Simulation summary

cubic LaRhTe in F-43m, no. 216 / PET-OMAD-S (machine-learned potential) / bulk modulus K 100 GPa
tetragonal BaPd4Ag8 in I4/mmm, no. 139 / r²SCAN / bulk modulus K 96 GPa
tetragonal TiRu4Sn3 in I4/mmm, no. 139 / r²SCAN / bulk modulus K 209 GPa
hexagonal MnFe2Co in P-6m2, no. 187 / SevenNet-l3i5 (machine-learned potential) / bulk modulus K 102 GPa
orthorhombic CaTi2O4 in Cmcm, no. 63 / r2SCAN+rVV10 / bulk modulus K 202 GPa
tetragonal Sc2CoIr in P4/mmm, no. 123 / r²SCAN / bulk modulus K 140 GPa
tetragonal MgCo3Ga2 in P4/mmm, no. 123 / r²SCAN / bulk modulus K 109 GPa
hexagonal ScHf3Ta2 in P-62m, no. 189 / MACE-MPA-0 (machine-learned potential) (remark: doubtful: the cell is unstable against strain in DFT) / bulk modulus K 123 GPa
rhombohedral ordered Si0.5Ge0.125Sn0.375 in R3m, no. 160 / PET-OMAD-S (machine-learned potential) / bulk modulus K 60 GPa
tetragonal Y2ScIn3 in P4/mmm, no. 123 / r²SCAN / bulk modulus K 64 GPa
orthorhombic BaNiIn2 in Cmcm, no. 63 / r²SCAN / bulk modulus K 47 GPa
cubic YPtCu4 in F-43m, no. 216 / r²SCAN / bulk modulus K 144 GPa